{"formula": "PbO2H2", "sg": "#41", "lab value": "PbO2H2 (phase not stated): density 5.69 g/cm³", "xc": "r2SCAN+rVV10", "density [g/cc]": 5.80, "E_coh [eV/atom]": 3.78}
{"formula": "GaRhMg", "sg": "#129", "xc": "PBEsol", "density [g/cc]": 6.34, "DOS(E_F) [per eV per atom]": 0.25}
{"formula": "TmBa2O3F", "sg": "#107", "xc": "r2SCAN", "density [g/cc]": 6.74, "ΔE vs. competing phases [meV atom⁻¹]": 8}
{"formula": "Sb6O13", "sg": "Cm", "xc": "r2SCAN+D3", "density [g/cc]": 5.62, "ΔE vs. competing phases [meV atom⁻¹]": 51}
{"formula": "SnGaK7Rb", "sg": "#156", "xc": "r2SCAN", "density [g/cc]": 1.44, "ΔE vs. competing phases [meV atom⁻¹]": 49, "E_coh [eV/atom]": 1.36, "DOS(E_F) [per eV per atom]": 0.70}
{"formula": "Ir2LuB2", "sg": "#129", "case": "nonmagnetic calculation", "xc": "r2SCAN", "density [g/cc]": 14.80, "E_coh [eV/atom]": 6.87, "DOS(E_F) [per eV per atom]": 0.38}
{"formula": "TlF", "sg": "#129", "lab value": "TlF (Pbcm): cohesive energy 582 kJ/mol (heats of formation); TlF (orthorhombic, Pbcm): density 8.36 g/cm³", "xc": "r2SCAN+rVV10", "density [g/cc]": 9.12, "E_coh [eV/atom]": 3.51}
{"formula": "AlGdF6", "sg": "#148", "xc": "r2SCAN+rVV10", "density [g/cc]": 4.67, "ΔE vs. competing phases [meV atom⁻¹]": 81, "E_coh [eV/atom]": 5.78}
{"formula": "Mn3HgTe4", "sg": "#121", "xc": "r2SCAN+rVV10", "density [g/cc]": 5.73, "E_coh [eV/atom]": 3.08}
{"formula": "NbAg2RbS4", "sg": "#2", "xc": "r2SCAN+rVV10", "density [g/cc]": 4.27, "ΔE vs. competing phases [meV atom⁻¹]": 25, "E_coh [eV/atom]": 4.13}
{"formula": "ZnTeO4", "sg": "#82", "xc": "r2SCAN", "density [g/cc]": 3.62, "E_coh [eV/atom]": 3.56}
{"formula": "LiAlF4", "sg": "I-4m2", "xc": "r2SCAN", "density [g/cc]": 2.77, "ΔE vs. competing phases [meV atom⁻¹]": 23, "E_coh [eV/atom]": 5.08}
{"formula": "K4SeBr2", "sg": "#166", "xc": "r2SCAN+rVV10", "density [g/cc]": 2.60, "E_coh [eV/atom]": 2.95}
{"formula": "Rh5La", "sg": "#191", "xc": "r2SCAN", "density [g/cc]": 10.48, "ΔE vs. competing phases [meV atom⁻¹]": 34, "E_coh [eV/atom]": 5.52, "DOS(E_F) [per eV per atom]": 1.15}
{"formula": "Fe6Mn4O13", "sg": "#217", "xc": "r2SCAN+U", "density [g/cc]": 3.89}
{"formula": "CsTaP2O8", "sg": "#147", "xc": "r2SCAN+rVV10", "density [g/cc]": 4.33, "ΔE vs. competing phases [meV atom⁻¹]": -23, "E_coh [eV/atom]": 5.97}